DFT results

Within r2SCAN+rVV10, orthorhombic MgSiN$_{2}$(100) on orthorhombic ZnGeN$_{2}$(100) is found to have a work of separation of 4.24 J/m², a shortest distance across of 1.76 Å and an interface dipole of -0.849 eV.
tetragonal Cr$_{5}$B$_{3}$(112) on trigonal Sb$_{2}$Te(0001) was studied in r2SCAN+rVV10, where its work of separation equals 2.79 J/m², its shortest distance across equals 2.52 Å and its contact potential equals 0.57 eV.
Within r2SCAN+rVV10, Fm-3m Ar(111) on Ibam Ba2ZnAs2(110) is found to have a work of separation of 0.124 J/m², a shortest distance across of 3.56 Å and an interface dipole of -0.306 eV.
tetragonal Sn(101) on MAX-phase Zr$_{2}$InN(0001) was studied in r2SCAN+rVV10, where its work of separation equals 3.45 J/m², its shortest distance across equals 3.02 Å and its contact potential equals -0.142 eV.
Within r2SCAN+rVV10, TiAl(101) on top of tugarinovite-type MoO$_{2}$(−101) (remark: this method failed its lab check) is found to have a work of separation of 3.54 J/m², a work of adhesion (at most twice the metal's surface energy) of 3.54 J/m² and a contact angle of 43 degrees.
orthorhombic Ni$_{2}$Si(001) on cubic YB$_{6}$(110) was studied in r2SCAN+rVV10, where its work of separation equals 3.19 J/m², its shortest distance across equals 1.99 Å and its contact potential equals -0.96 eV.
hexagonal BeO(11-20) on orthorhombic SrCaSi(001) was studied in r2SCAN+rVV10, where its work of separation equals 0.506 J/m², its shortest distance across equals 2.28 Å and its interface dipole equals 0.503 eV.
Within r2SCAN+rVV10, fcc Cu(111) on orthorhombic Si$_{2}$N$_{2}$O(010), lattice match 2 (remark: this method failed a lab check: work of separation) is found to have a work of separation of 1.74 J/m².
I4/mcm W5Si3(110) on P3121 Te(10-10) was studied in r2SCAN+rVV10 (remark: this method failed a lab check: work of separation), where its work of separation equals 2.42 J/m².
Within r2SCAN+rVV10, cubic MnO(100) on tetragonal InGaAs$_{2}$(100) [zincblende (110)] is found to have a work of separation of 0.54 J/m², a shortest distance across of 2.78 Å and an interface dipole of -0.33 eV.
Pm-3m SrMnO3(100) on Fm-3m LuN(100) was studied in r2SCAN+rVV10, where its work of separation equals 1.82 J/m², its shortest distance across equals 1.98 Å and its interface dipole equals 2.98 eV.
cubic Ir(111) on B2 NdZn(111) was studied in r2SCAN+rVV10, where its work of separation equals 3.85 J/m², its shortest distance across equals 2.58 Å and its contact potential equals 1.92 eV.
V(110) on top of TiO$_{2}$(101) (anatase type) was studied in r2SCAN+rVV10 (remark: this method failed a lab check: a work of adhesion's change between two substrates), where its work of separation equals 2.68 J/m², its work of adhesion (at most twice the metal's surface energy) equals 2.68 J/m² and its contact angle equals 94.8 degrees.
tetragonal WSi$_{2}$(001) on tetragonal Pd$_{4}$Se(001) was studied in r2SCAN+rVV10, where its work of separation equals 4.59 J/m², its shortest distance across equals 2.25 Å and its contact potential equals -0.17 eV.
Within r2SCAN+rVV10, Cr(110) on MoN(10−11) (δ-MoN structure) (remark: this method failed its lab check) is found to have a work of separation of 3.66 J/m² and a work of adhesion (at most twice the metal's surface energy) of 3.66 J/m².
Within r2SCAN+rVV10, orthorhombic Hf$_{3}$AlN(001) on ilmenite-type CaSnO$_{3}$(10-14) (remark: this method failed a lab check: work of separation) is found to have a work of separation of 3.30 J/m².
Within r2SCAN+rVV10, face-centered cubic Pd(111) on hexagonal Ti(10-10) is found to have a work of separation of 5.52 J/m², a shortest distance across of 2.46 Å and a contact potential of 1.30 eV.
body-centered cubic Nb(100) on chalcopyrite MgGeP$_{2}$(110) was studied in r2SCAN+rVV10 (remark: this method failed a lab check: work of separation), where its work of separation equals 3.60 J/m².
Within r2SCAN+rVV10, Sb(0001) on top of Re-ended rhenium diboride-type ReB$_{2}$(0001) is found to have a work of separation of 1.79 J/m², a work of adhesion (at most twice the metal's surface energy) of 0.60 J/m², a contact angle of 0 degrees and a spacing of 2.42 Å.
cubic TiPtGe(110) on cubic Ge(110) was studied in r2SCAN+rVV10, where its work of separation equals 3.10 J/m², its shortest distance across equals 2.50 Å and its interface dipole equals 0.202 eV.
Within r2SCAN+rVV10, Fm-3m LuS(100) on Pnma YScO3(100) (remark: this method failed a lab check: work of separation) is found to have a work of separation of 1.32 J/m².
hexagonal CdS(10-10) on PuBr3-type DyCl$_{3}$(001) was studied in r2SCAN+rVV10, where its work of separation equals 0.260 J/m², its shortest distance across equals 2.70 Å and its interface dipole equals -0.322 eV.
bct In(101) on hexagonal SrAg$_{5}$(10-10), lattice match 2 was studied in r2SCAN+rVV10, where its work of separation equals 1.45 J/m², its shortest distance across equals 2.87 Å and its contact potential equals -0.212 eV.
monoclinic ZrSe$_{3}$(001) on hexagonal CuScO$_{2}$(11-20) was studied in r2SCAN+rVV10, where its work of separation equals 0.458 J/m², its shortest distance across equals 2.93 Å and its interface dipole equals 0.386 eV.
Within r2SCAN+rVV10, W(110) on top of TaN-ended ε-Fe2N-type Ta$_{2}$N(−12−11) is found to have a work of separation of 4.82 J/m², a work of adhesion (at most twice the metal's surface energy) of 4.82 J/m², a contact angle of 76.5 degrees and a spacing of 2.28 Å.
Within r2SCAN+rVV10, tetragonal Hf$_{3}$Te$_{2}$(001) on cubic FeS$_{2}$(100) (remark: this method failed a lab check: work of separation) is found to have a work of separation of 0.884 J/m².
Within r2SCAN+rVV10, orthorhombic NiSi(001) on cubic antiperovskite Na$_{3}$OCl(100) (remark: this method failed a lab check: work of separation) is found to have a work of separation of 2.01 J/m².
Within r2SCAN+rVV10, trigonal Cs$_{2}$PtC$_{2}$(11-20) on orthorhombic GeAsSe(001) is found to have a work of separation of 0.52 J/m², a shortest distance across of 2.57 Å and an interface dipole of -2.12 eV.
hexagonal BN(0001) on cubic CeO$_{2}$(111) was studied in r2SCAN+rVV10, where its work of separation equals 0.377 J/m², its shortest distance across equals 1.55 Å and its interface dipole equals 0.739 eV.
Within r2SCAN+rVV10, Im-3m Na(110) on I4/m Ti5Te4(100) is found to have a work of separation of 0.491 J/m², a shortest distance across of 3.16 Å and a contact potential of -0.861 eV.
bct In(110) on α-Co$_{2}$Si(100), lattice match 3 was studied in r2SCAN+rVV10, where its work of separation equals 2.98 J/m², its shortest distance across equals 2.51 Å and its contact potential equals 0.00222 eV.
Within r2SCAN+rVV10, ε-GaSe(0001) on TiO$_{2}$(101) [I4$_{1}$/amd] is found to have a work of separation of 0.25 J/m², a shortest distance across of 3.03 Å and an interface dipole of -0.09 eV.